Calculated properties

Calculations on the (0001) surface plane of FeS$_6$Ti$_3$ in P$\bar{3}$1c (half a layer of Ti termination above 3 S) with r²SCAN yield a surface energy σ of 0.76 J/m².

With r²SCAN, we obtain for the (1 1 1) surface plane of BiInO$_4$ in P2/c a surface energy σ of 0.97 J/m².

With PBEsol+SOC, we obtain for the (11$\bar{2}$0) surface plane of Fe$_5$Si in P$\bar{3}$m1 (3.9 Å thick film) a surface energy σ of 2.68 J/m².

With r²SCAN, we obtain for the (2 1 1) surface plane of BiNb$_6$Sb in Pm$\bar{3}$ a surface energy σ of 1.93 J/m².

Calculations on the (0 0 1) surface plane of F$_6$H$_6$O$_2$Zr in C2/c (H termination above F (out of HF), half a layer of O, H (out of HF) and H) with r²SCAN+rVV10 yield a surface energy σ of 0.48 J/m².

Calculations on the (1 0 0) surface plane of C$_4$HfZr$_5$ in C2/m (20.8 Å thick film) with optB88-vdW (remark: doubtful: it includes the strain energy of another functional's geometry) yield a surface energy σ of 1.69 J/m².

Calculations on the (5 1 1) surface plane of pyrite-type zinc diselenide with r²SCAN yield a surface energy σ of 0.34 J/m².

Calculations on the (1 0 0) surface plane of Zn$_3$Zr in Pm$\bar{3}$m with r²SCAN yield a surface energy σ of 1.46 J/m².